| crystal | symmetry | theory | remark | result |
|---|---|---|---|---|
| AsS$_{5}$F | No. 1 | HSE06+D3(BJ) | - | unit cell volume (Z = 1) 156.7 Å³; volume per atom 22.39 Å³ |
| MoC | No. 194 | r2SCAN meta-GGA | - | unit cell volume (4 atoms) 47.93 Å³; volume per atom 11.98 Å³ |
| SrThBr$_{6}$ | No. 148 | r2SCAN meta-GGA | - | unit cell volume (hexagonal axes) 912.3 Å³; number of atoms in the cell 24; volume per atom 38.01 Å³ |
| B2NAs | P-6m2 | GFN1-xTB (tight binding) | doubtful: it relaxed to a cell whose proportions differ from the given one's by over 8% | unit cell volume (Z = 1) 49.25 Å³; volume per atom 12.31 Å³ |
| V$_{4}$Fe$_{3}$AgO$_{12}$ | No. 148 | PBE+U | - | unit cell volume (hexagonal axes) 629.4 Å³; number of atoms in the cell 60 |
| ZrNb2SiC4 | P3m1 | MS-PBEl | - | unit cell volume 110.3 Å³; number of formula units Z 1; volume per atom 13.79 Å³ |
| AlInN$_{2}$ | No. 123 | r2SCAN meta-GGA | - | unit cell volume 42.98 Å³; number of formula units Z 1; volume per atom 10.75 Å³ |
| YIn | No. 62 | r2SCAN meta-GGA | - | unit cell volume 216.2 Å³; number of formula units Z 4 |
| NiAs-type PtSb | - | PET-OMAD-S (machine-learned potential) | - | unit cell volume 82.35 Å³; number of formula units Z 2 |
| SnMgO$_{2}$ | No. 11 | DFT (PBEsol) | - | unit cell volume (Z = 2) 127.2 Å³ |
| AgCuAl$_{2}$Te$_{4}$ | No. 121 | HSE06 hybrid DFT | - | unit cell volume (16 atoms) 466.0 Å³ |
| Ba$_{4}$Al$_{5}$ | No. 194 | r2SCAN meta-GGA | - | unit cell volume 577.4 Å³; number of formula units Z 2; volume per atom 32.08 Å³ |
| MgTaO$_{3}$ | No. 14 | r2SCAN meta-GGA | - | unit cell volume 880.0 Å³; number of formula units Z 16; volume per atom 11.00 Å³ |
| Sc2ZnGeO6 | P-6m2 | rigid-ion Morse (force field) | - | unit cell volume 115.1 Å³; number of formula units Z 1; volume per atom 11.51 Å³ |
| NaLi$_{3}$Ag$_{2}$Sb$_{2}$ | No. 115 | r2SCAN meta-GGA | - | unit cell volume 152.6 Å³; number of formula units Z 1; volume per atom 19.07 Å³ |
| ordered AlP$_{0.5}$Sb$_{0.5}$ | No. 115 | DFT (PBEsol) | - | unit cell volume 98.25 Å³; number of atoms in the cell 4 |
| In$_{2}$ScGaO$_{6}$ | No. 146 | DFT (PBE) | - | unit cell volume (hexagonal axes) 361.8 Å³; number of formula units Z 3 |
| Li$_{2}$LuYTe$_{4}$ | No. 166 | HSE06 hybrid DFT | - | unit cell volume (hexagonal axes) 676.3 Å³; number of formula units Z 3 |
| ordered Mg$_{0.6}$Zn$_{0.4}$Se | No. 119 | r2SCAN meta-GGA | - | unit cell volume (20 atoms) 496.3 Å³ |
| Co2Pd2Cu | I4mm | PET-OMat-S (machine-learned potential) | - | unit cell volume (10 atoms) 129.1 Å³ |
| Sr$_{3}$CeTh$_{2}$P$_{6}$ | No. 12 | r²SCAN+rVV10 | - | unit cell volume 651.4 Å³; number of atoms in the cell 24 |
| AlTi | No. 67 | r2SCAN meta-GGA | - | unit cell volume (8 atoms) 130.8 Å³ |
| Si$_{2}$C | No. 10 | Tersoff (force field) | doubtful: it relaxed to a cell whose proportions differ from the given one's by over 8% | unit cell volume (12 atoms) 154.0 Å³; volume per atom 12.83 Å³ |
| ThRb3F7 | Cm, #8 | r2SCAN meta-GGA | - | unit cell volume 485.5 Å³; number of atoms in the cell 22 |
| SrCa$_{2}$N$_{2}$ | No. 73 | r²SCAN+U | - | unit cell volume (Z = 16) 1596 Å³ |
| LuAlO3 | R-3c | MACE-MPA-0 (machine-learned potential) | - | unit cell volume (hexagonal axes, Z = 6) 299.6 Å³ |
| MoSSe | P-6m2 | rVV10 | - | unit cell volume (6 atoms) 119.2 Å³ |
| 2H-NbSe$_{2}$ | - | r²SCAN+rVV10 | - | unit cell volume 134.0 Å³; number of atoms in the cell 6 |
| La$_{2}$MgSnO$_{6}$ | No. 14 | r2SCAN meta-GGA | - | unit cell volume 259.6 Å³; number of formula units Z 2; volume per atom 12.98 Å³ |
| Ca$_{7}$Ag$_{24}$PdF$_{48}$ | No. 8 | r2SCAN meta-GGA | - | unit cell volume (160 atoms) 2531 Å³ |
| Cu$_{3}$Pt | No. 166 | DFT (PBEsol) | - | unit cell volume (hexagonal axes) 151.0 Å³; number of atoms in the cell 12 |
| In2GaP3 | I-4m2 | PET-MAD-S 1.6 (machine-learned potential) | - | unit cell volume (Z = 2) 285.6 Å³; volume per atom 23.80 Å³ |